Calculated properties

With DFT (PBEsol), we obtain for Cd2Al8Sb2AsP5Se2 in Pm a cell volume V (20 atoms) of 472.0 Å³.
With r²SCAN+rVV10, we obtain for tetragonal CuLiK$_{2}$Te$_{2}$ in #115 a unit-cell volume (Z = 1) of 165.4 Å³ and a volume per atom of 27.56 Å³.
With DFT (r2SCAN), we obtain for Rh8SnGe2 in Immm a cell volume of 323.8 Å³ and a number of formula units Z of 2.
Calculations on monoclinic C$_{15}$H$_{21}$BrO$_{2}$ in #4 with r²SCAN+rVV10 yield a volume of the conventional unit cell of 649.7 Å³, a number of atoms in the cell of 78 and a volume per atom of 8.330 Å³.
With DFT (PBEsol), we obtain for tetragonal Sr$_{4}$SbTe$_{2}$Cl in #139 a unit-cell volume of 558.3 Å³ and a number of formula units Z of 2.
With TM, we obtain for rhombohedral Sr$_{2}$AsI in #166 a cell volume V (hexagonal axes) of 422.3 Å³, a number of formula units Z of 3 and a volume per atom of 35.19 Å³.
With DFT (r2SCAN), we obtain for monoclinic Be$_{2}$MgS$_{3}$ in #9 a cell volume V of 404.9 Å³ and a number of atoms in the cell of 24.
Calculations on monoclinic ordered Si$_{0.5}$Ge$_{0.3}$Sn$_{0.2}$ in #8 with PET-OMAD-S (machine-learned potential) yield a unit cell volume of 465.8 Å³ and a number of atoms in the cell of 20.
With rev-vdW-DF2, we obtain for rhombohedral Ge$_{2}$Sc$_{2}$Te$_{5}$ in #160 a unit cell volume (hexagonal axes) of 777.9 Å³ and a number of atoms in the cell of 27.
Calculations on trigonal Al$_{3}$PAsSb in #156 with PET-OMAD-S (machine-learned potential) yield a conventional cell volume (Z = 1) of 143.5 Å³ and a volume per atom of 23.92 Å³.
With PET-OMAD-S (machine-learned potential), we obtain for tetragonal ScHf$_{3}$Ge$_{4}$Sb$_{4}$ in #107 a conventional cell volume of 488.3 Å³ and a number of atoms in the cell of 24.
Calculations on Sn4As3 in R-3m with DFT (PBE) yield a cell volume (hexagonal axes, 21 atoms) of 549.1 Å³.
Calculations on Ni2SmSb2 in No. 129 with DFT (r2SCAN) yield a cell volume of 194.6 Å³ and a number of atoms in the cell of 10.
Calculations on tetragonal Ag$_{2}$RbPS$_{4}$ in #121 with optB88-vdW yield a unit cell volume (Z = 2) of 378.7 Å³ and a volume per atom of 23.67 Å³.
Calculations on hexagonal Ti$_{2}$Se in #194 with PET-OMAD-S (machine-learned potential) yield a unit cell volume of 101.2 Å³, a number of atoms in the cell of 6 and a volume per atom of 16.86 Å³.
Calculations on Nb3MoO8 in Cmmm with DFT-LDA (remark: doubtful) yield a volume of the conventional unit cell of 270.7 Å³ and a number of formula units Z of 2.